Computed values

1. lizardite (Mg$_3$Si$_2$O$_5$(OH)$_4$) (space group P31m): r²SCAN magnetic moment 0.00 μB/formula unit
2. MnTi$_2$P$_2$O$_{10}$ (space group Fdd2): PBE+U (remark: another spin order may be lower) magnetic moment per formula unit 5.00 μB
3. DyLuCu$_2$O$_4$ (space group P2/m): optB86b-vdW (remark: 4f moments left out) net moment m per formula unit 0.00 μ_B
4. MgZrN$_2$ (space group I4$_1$/amd): HSE06+D3 total spin moment 0.00 μB/formula unit
5. Y$_2$GaGe$_2$ (space group Immm): r²SCAN magnetic moment 0.00 μB/formula unit
6. K$_3$SiS$_3$ (space group C2/m): HSE total magnetic moment 0.00 μB/formula unit
7. HfIrCoAl (space group F-43m): LDA (remark: other calculations of this phase find no net moment) magnetic moment 0.63 μB/formula unit
8. MgPt$_3$O$_6$ (space group Cmmm): r²SCAN magnetic moment per formula unit 0.00 μB